DFT results

[r2SCAN+rVV10] CaSnSe2 (P4/nmm, no. 129): calculated E_g^dir = 0.46 eV, calculated band gap with SOC = 0.39 eV
[DFT-HSE06] Rb2NaInP2 (Ibam, no. 72): calculated E_g^dir = 1.86 eV, calculated band gap with SOC = 1.79 eV
[DFT-HSE06] Ca(ClO4)2·4H2O (P-1, no. 2): calculated E_g^dir = 7.72 eV, calculated band gap with SOC = 7.69 eV
[r2SCAN+U] RbCaPuCl6 (P-31c, no. 163): calculated E_g^dir = 2.03 eV, calculated band gap with SOC = 1.88 eV
[r2SCAN+U] Cu2ScCrO4 (P-3m1, no. 164): calculated E_g^dir = 2.31 eV
[DFT-HSE06] PrCrO4Cl (C2/m, no. 12) (remark: 4f levels left out): calculated E_g^dir = 3.10 eV
[DFT-HSE06] Li4TcH5 (I4/m): calculated E_g^dir = 2.30 eV, calculated band gap with SOC = 2.05 eV
[DFT-HSE06] CaAlPaO5 (C2/c, no. 15): calculated E_g^dir = 5.45 eV, calculated band gap with SOC = 5.19 eV, calculated lowest direct energy gap with spin–orbit effects = 5.19 eV
[DFT-HSE06] Ra3Mn2O8 (R-3m, no. 166): calculated E_g^dir = 3.54 eV, calculated band gap with SOC = 3.49 eV
[DFT-HSE06] K2AmTe3O12 (R-3m, no. 166): calculated E_g^dir = 3.25 eV
[DFT-HSE06] RbCaBiBr6 (P312, no. 149): calculated E_g^dir = 4.35 eV, calculated band gap with SOC = 3.20 eV, calculated lowest direct energy gap with spin–orbit effects = 3.20 eV
[DFT-HSE06] Fr2HgO2 (R-3m, no. 166): calculated E_g^dir = 3.35 eV, calculated band gap with SOC = 3.11 eV
[DFT-r2SCAN] KCa7Si3O12F3 (P31c): calculated E_g^dir = 5.56 eV
[DFT-HSE06] C24H26N2O14Zn2 (P-1, no. 2): calculated E_g^dir = 2.46 eV, calculated band gap with SOC = 2.42 eV
[DFT-HSE06] Cd(NH3)2F2 (C2/m): calculated E_g^dir = 6.36 eV
[DFT-HSE06] RbTiSnCl6 (C2, no. 5): calculated E_g^dir = 2.77 eV, calculated band gap with SOC = 2.72 eV
[DFT-HSE06] Y(HSeO3)(SeO3)·2H2O (P212121, no. 19): calculated E_g^dir = 6.25 eV, calculated band gap with SOC = 6.13 eV
[DFT-HSE06] V2OF5 (C2, no. 5): calculated E_g^dir = 2.85 eV
[r2SCAN+rVV10] Ga3Te3I (Pnma, no. 62): calculated E_g^dir = 1.67 eV, calculated band gap with SOC = 1.47 eV
[DFT-HSE06] C14H24N6O12S2Zn (P-1): calculated E_g^dir = 3.22 eV, calculated band gap with SOC = 3.12 eV
[DFT-HSE06] C22H20N2O8 (P-1, no. 2): calculated E_g^dir = 4.18 eV, calculated band gap with SOC = 4.12 eV
[G₀W₀@r2SCAN] Tb4GaSbS9 (Aea2, no. 41), based on the r2SCAN crystal structure (remark: 4f levels left out): calculated E_g^dir = 3.54 eV; vs experimental value: band gap = 2.44 eV (orthorhombic)
[DFT-HSE06] Ba2ZnPuS5 (Cmc21, no. 36): calculated E_g^dir = 1.65 eV
[DFT-HSE06] Cs3B3O4(OH)4·2H2O (Cmc21, no. 36): calculated E_g^dir = 6.16 eV, calculated band gap with SOC = 6.11 eV